Computed values

| Crystal | Space group | Case | Method | Remark | Result |
|---|---|---|---|---|---|
| Ba4Ga4SnSe12 | P-421c | - | r²SCAN+rVV10 | - | max. AOFM for longitudinal acoustic waves 42.78 10⁻¹⁵ s³/kg; Brillouin figure (n⁷p²/ρv)_max 649 10⁻⁹ m² s/kg; mean refractive index change per unit pressure 24.35 10⁻³ per GPa; maximum stress-optic coefficient 21.82 per TPa |
| SSc4Te5 | C2/m | - | r²SCAN+rVV10 | - | C11 98.5 GPa; C12 22.8 GPa; C13 22.5 GPa; C22 77.4 GPa; C23 26.3 GPa; C33 68.6 GPa |
| KLaS2 | P63/mmc | - | DFT-r2SCAN | - | static dielectric constant 11.9 |
| Mg6Sn3Sr2 | P31m | neutral Sn-on-Mg antisite (SnMg) (10-fold site), 33-atom supercell, elemental reference states | r²SCAN+rVV10 | - | formation enthalpy -0.45 eV |
| CuLa4O12Rh2Zn | P-1 | - | r²SCAN+U | - | electron occupation of the 5d subshell per lanthanum atom 1.1; La 5d-band center vs. VBM (occupied states) -3.65 eV; electron occupation of the 4f subshell per lanthanum atom 0.2; La 4f-band center vs. VBM (occupied states) -2.60 eV; electron occupation of the 3d subshell per copper atom 9.2; Cu 3d-band center vs. VBM (occupied states) -4.01 eV |
| BiMgNi2O6 | R3 | - | r²SCAN+U | - | C15 1.8 GPa |
| Zr2SeS3 | C2/m | F on S's site, site 4i at 0.37 0 0.05, in the growth that favours it most | r²SCAN+rVV10 with HSE06 band edges | - | defect formation enthalpy with the Fermi energy at midgap 0.23 eV |
| Ca2Sn | Pnma | Li on Ca's site, site 4c at 0.16 0.25 0.57 | DD-RSH-CAM | - | (0/-) defect level above the top of the valence band 0.00 eV; (0/-) defect level below the bottom of the conduction band 0.33 eV |
| I-42m Zr3GeO8 (001) on a P-3m1 magnesium iodide (0001) substrate | - | - | r²SCAN+rVV10 | - | work per unit area to separate the interface into two free surfaces 0.257 J/m^2; shortest nearest-neighbor distance across the interface 3.41 angstrom |
| GaIrMnO6 | C2/c | evaluated at temperature T = 300 K | r²SCAN+U | - | frequency ω at which the normalized cumulative κL of 100 nm grains reaches 50% 89 cm-1; frequency ω at which the normalized cumulative κL of 100 nm grains reaches 90% 240 cm-1 |
| Ca2N3P(101) | Cmce | - | DFT-r2SCAN | - | surface energy σ 1.07 J/m^2 |
| P-4m2 Ga2AsP(112) [zincblende (110)] on I-42d CuGaSe2(110), fit 2 | - | - | r²SCAN+rVV10 with HSE06 band edges | not checked against measurements | valence-band offset (Ga2AsP minus CuGaSe2) 0.14 eV; conduction-band offset (Ga2AsP minus CuGaSe2) 0.54 eV |
| BaAu4Al8Si | I4/mmm | - | DFT-r2SCAN | - | spectral width of the indefinite-permittivity range 0.00 eV; average interband ε₂ between 800 and 2500 nm 39 |
| NiSr | P63/mmc | - | r²SCAN+rVV10 | - | rigidity modulus 12.3 GPa; Young's modulus of elasticity 32.4 GPa; Poisson ratio (ν) 0.32; density 4.32 g/cm3; modulus of hydrostatic compression 27.8 GPa; elastic anisotropy (universal index) 5.9 |
| CdHfN2 | R-3m | on the lattice of MgHfN2 | DFT-r2SCAN | - | lowest zone-center optical phonon frequency (negative if imaginary) 104.2 cm-1 |
| Ge2MnNa2Se6 | I4/mcm | - | rVV10 | - | formation energy -0.53 eV per atom |